First-principles data

| crystal | symmetry | functional | remark | result |
|---|---|---|---|---|
| matlockite-type BaClF | - | r²SCAN | - | unit cell volume 140.5 Å³; number of formula units Z 2 |
| LiTiSn2O6 | I4/m | SevenNet-0 (machine-learned potential) | - | unit cell volume 236.8 Å³; number of formula units Z 2 |
| hexagonal intermetallic SrAlSn | No. 194 | r²SCAN | - | unit-cell volume (Z = 4) 345.8 Å³; volume per atom 28.82 Å³ |
| orthorhombic lanthanum magnesium silicide (LaMgSi$_{2}$) | No. 65 | r²SCAN | - | conventional cell volume (16 atoms) 346.6 Å³ |
| Be3PbS3Se | P3m1 | B3LYP | - | unit cell volume (Z = 1) 155.8 Å³ |
| rhombohedral Pt$_{6}$TeSe$_{5}$ | No. 155 | GGA-PBEsol | - | volume of the unit cell (hexagonal axes) 678.4 Å³; number of atoms in the cell 36; volume per atom 18.84 Å³ |
| ZnSn3 | P63/mmc | GGA-PBEsol | - | volume of the unit cell (Z = 2) 190.1 Å³; volume per atom 23.76 Å³ |
| monoclinic Rb$_{2}$PbGeO$_{4}$ | No. 5 | r²SCAN | - | cell volume V (Z = 2) 342.4 Å³ |
| thallium tin triiodide | R3c, #161 | r²SCAN | - | unit cell volume (hexagonal axes) 1369 Å³; number of atoms in the cell 30 |
| Mn3FePt4 | P4/mmm | GGA-PBEsol | not the ground state | volume of the unit cell 112.8 Å³; number of atoms in the cell 8 |
| trigonal potassium holmium chromium oxide (KHoCr$_{2}$O$_{8}$) | No. 164 | r²SCAN | - | cell volume V 207.8 Å³; number of formula units Z 1 |
| rhombohedral cadmium mercury telluride (CdHgTe$_{2}$) | No. 160 | Stillinger-Weber (force field) | - | unit cell volume (hexagonal axes) 406.1 Å³; number of formula units Z 3; volume per atom 33.84 Å³ |
| Y5HfCu6Si6 | P-31m | r²SCAN | - | conventional cell volume (Z = 1) 324.4 Å³ |
| monoclinic intermetallic FePt$_{2}$Ni$_{6}$ | No. 12 | SevenNet-0 (machine-learned potential) | - | volume of the unit cell 218.7 Å³; number of formula units Z 2 |
| hexagonal CeOBr$_{2}$ | No. 194 | r²SCAN+rVV10 | - | unit cell volume (Z = 2) 187.8 Å³ |
| hexagonal cadmium selenide (CdSe) | No. 194 | PET-OMat-S (machine-learned potential) | - | unit cell volume (4 atoms) 96.25 Å³ |